First-principles data

BiAl0.75Sc0.25O3/AgTaO3 heterojunction, coherently strained to (001)-oriented SrTiO3
functional: a dielectric-dependent hybrid+SOC
valence-band edge of BiAl0.75Sc0.25O3 above that of AgTaO3: 0.133 eV
calculated energy gap of BiAl0.75Sc0.25O3: 2.890 eV
calculated energy gap of AgTaO3: 3.285 eV

NaTaO3/YScO3 heterojunction, coherently strained to (001)-oriented SrTiO3
functional: a dielectric-dependent hybrid+SOC
valence-band edge of NaTaO3 above that of YScO3: -0.290 eV
calculated energy gap of NaTaO3: 4.452 eV
calculated energy gap of YScO3: 6.835 eV

β-Ga2O3/β-AlGaO3 on β-AlGaO3(−201)
functional: a dielectric-dependent hybrid+SOC
remark: this method failed a lab check: barrier for holes
valence-band edge of β-Ga2O3 above that of β-AlGaO3: 0.221 eV

Ge/Al0.9375Ga0.0625As0.9375Sb0.0625 heterojunction, coherently strained to (110)-oriented Ge
functional: HSE06+SOC
valence-band edge of Ge above that of Al0.9375Ga0.0625As0.9375Sb0.0625: 1.052 eV
calculated energy gap of Ge: 0.716 eV
calculated energy gap of Al0.9375Ga0.0625As0.9375Sb0.0625: 1.766 eV

β-Al0.5In0.25Ga1.25O3/β-In0.25Ga1.75O3 heterojunction, coherently strained to (010)-oriented β-In0.25Ga1.75O3
functional: a dielectric-dependent hybrid+SOC
remark: this method failed a lab check: barrier for holes
valence-band edge of β-Al0.5In0.25Ga1.25O3 above that of β-In0.25Ga1.75O3: 0.107 eV

KTaO3/BaTiO3 on BaTiO3(001)
functional: a dielectric-dependent hybrid+SOC
valence-band edge of KTaO3 above that of BaTiO3: -0.413 eV
calculated energy gap of KTaO3: 3.77 eV
calculated energy gap of BaTiO3: 3.19 eV

Hg0.25Mg0.75Se0.8125Te0.1875/In0.0625Al0.6875Ga0.25Sb heterojunction, coherently strained to (110)-oriented GaSb
functional: HSE06+SOC
valence-band edge of Hg0.25Mg0.75Se0.8125Te0.1875 above that of In0.0625Al0.6875Ga0.25Sb: -1.493 eV
calculated energy gap of Hg0.25Mg0.75Se0.8125Te0.1875: 1.947 eV
calculated energy gap of In0.0625Al0.6875Ga0.25Sb: 1.265 eV

KTa0.5Sb0.5O3/LaGaO3 heterojunction, coherently strained to (001)-oriented LaGaO3
functional: a dielectric-dependent hybrid+SOC
valence-band edge of KTa0.5Sb0.5O3 above that of LaGaO3: -0.447 eV
calculated energy gap of KTa0.5Sb0.5O3: 5.542 eV
calculated energy gap of LaGaO3: 5.822 eV

GaN/In0.1875Al0.125Ga0.6875N heterojunction, coherently strained to (10−10)-oriented GaN
functional: HSE06+SOC
remark: this method failed a lab check: barrier for holes
valence-band edge of GaN above that of In0.1875Al0.125Ga0.6875N: -0.111 eV

Al0.625Ga0.375N/In0.0625Al0.9375N on AlN(0001)
functional: HSE06+SOC
remark: this method failed a lab check: barrier for holes
valence-band edge of Al0.625Ga0.375N above that of In0.0625Al0.9375N: 0.108 eV

In0.1875Al0.8125As0.3125Sb0.6875/AlSb heterojunction, coherently strained to (001)-oriented GaSb
functional: HSE06+SOC
valence-band edge of In0.1875Al0.8125As0.3125Sb0.6875 above that of AlSb: -0.064 eV
calculated energy gap of In0.1875Al0.8125As0.3125Sb0.6875: 1.442 eV
calculated energy gap of AlSb: 1.456 eV

PbHfO3/Ba0.5Pb0.5SnO3 heterojunction, coherently strained to (001)-oriented Ba0.5Pb0.5SnO3
functional: a dielectric-dependent hybrid+SOC
valence-band edge of PbHfO3 above that of Ba0.5Pb0.5SnO3: 0.858 eV
calculated energy gap of PbHfO3: 3.560 eV
calculated energy gap of Ba0.5Pb0.5SnO3: 3.025 eV

In0.3125Al0.375Ga0.3125As0.25Sb0.75/InAs heterojunction, coherently strained to (001)-oriented InAs
functional: HSE06+SOC
valence-band edge of In0.3125Al0.375Ga0.3125As0.25Sb0.75 above that of InAs: 0.409 eV
calculated energy gap of InAs: 0.300 eV

Al0.8125Ga0.1875N/GaN heterojunction, coherently strained to (0001)-oriented GaN
functional: HSE06+SOC
remark: this method failed a lab check: barrier for holes
valence-band edge of Al0.8125Ga0.1875N above that of GaN: -0.427 eV

Ge/Zn0.0625Mg0.9375S heterojunction, coherently strained to (110)-oriented Ge
functional: HSE06+SOC
valence-band edge of Ge above that of Zn0.0625Mg0.9375S: 3.189 eV
calculated energy gap of Ge: 0.716 eV
calculated energy gap of Zn0.0625Mg0.9375S: 4.373 eV

PbSnO3/SrZr0.75Sn0.25O3 on PbSnO3(001)
functional: a dielectric-dependent hybrid+SOC
valence-band edge of PbSnO3 above that of SrZr0.75Sn0.25O3: 1.121 eV
calculated energy gap of PbSnO3: 3.003 eV
calculated energy gap of SrZr0.75Sn0.25O3: 6.299 eV

InP/In0.1875Al0.8125As0.875P0.125 heterojunction, coherently strained to (001)-oriented InP
functional: HSE06+SOC
valence-band edge of InP above that of In0.1875Al0.8125As0.875P0.125: -0.105 eV
calculated energy gap of InP: 1.384 eV
calculated energy gap of In0.1875Al0.8125As0.875P0.125: 1.668 eV

GaAs0.9375P0.0625/In0.4375Al0.4375Ga0.125P heterojunction, coherently strained to (001)-oriented GaAs
functional: HSE06+SOC
valence-band edge of GaAs0.9375P0.0625 above that of In0.4375Al0.4375Ga0.125P: 0.703 eV
calculated energy gap of GaAs0.9375P0.0625: 1.354 eV
calculated energy gap of In0.4375Al0.4375Ga0.125P: 2.164 eV

In0.125Al0.125Ga0.75N/Al0.0625Ga0.9375N heterojunction, coherently strained to (0001)-oriented Al0.0625Ga0.9375N
functional: HSE06+SOC
remark: this method failed a lab check: barrier for holes
valence-band edge of In0.125Al0.125Ga0.75N above that of Al0.0625Ga0.9375N: 0.141 eV

SrTiO3/CaZr0.5Ti0.5O3 on NaNbO3(001)
functional: a dielectric-dependent hybrid+SOC
valence-band edge of SrTiO3 above that of CaZr0.5Ti0.5O3: 0.464 eV
calculated energy gap of SrTiO3: 3.48 eV
calculated energy gap of CaZr0.5Ti0.5O3: 4.86 eV

In0.4375Al0.5625P/AlAs0.6875P0.3125 heterojunction, coherently strained to (001)-oriented GaAs
functional: HSE06+SOC
valence-band edge of In0.4375Al0.5625P above that of AlAs0.6875P0.3125: -0.157 eV
calculated energy gap of In0.4375Al0.5625P: 2.18 eV
calculated energy gap of AlAs0.6875P0.3125: 1.93 eV

GaN/Al0.75Ga0.25N heterojunction, coherently strained to (0001)-oriented GaN
functional: HSE06+SOC
remark: this method failed a lab check: barrier for holes
valence-band edge of GaN above that of Al0.75Ga0.25N: 0.426 eV

β-Ga2O3/β-Al0.75Ga1.25O3 heterojunction, coherently strained to (010)-oriented β-Al0.25Ga1.75O3
functional: a dielectric-dependent hybrid+SOC
remark: this method failed a lab check: barrier for holes
valence-band edge of β-Ga2O3 above that of β-Al0.75Ga1.25O3: -0.024 eV

CaTiO3/Sr0.5Pb0.5TiO3 heterojunction, coherently strained to (001)-oriented NaTaO3
functional: a dielectric-dependent hybrid+SOC
valence-band edge of CaTiO3 above that of Sr0.5Pb0.5TiO3: -1.144 eV
calculated energy gap of CaTiO3: 3.868 eV
calculated energy gap of Sr0.5Pb0.5TiO3: 2.468 eV